* cubic perovskite TaLiO3: DFT (PBE) unit cell volume (5 atoms) 62.10 Å³, volume per atom 12.42 Å³
* Sc2Sb2S3Te3 [Cm]: PET-OMat-S+D3(BJ) (machine-learned potential) unit cell volume (20 atoms) 532.7 Å³
* Zr2Li3NaN4 [P3m1]: DFT (r2SCAN) unit cell volume 112.9 Å³, number of atoms in the cell 10, volume per atom 11.29 Å³
* LiCu5BeBF16 [P1]: r2SCAN+rVV10 unit cell volume 258.7 Å³, number of atoms in the cell 24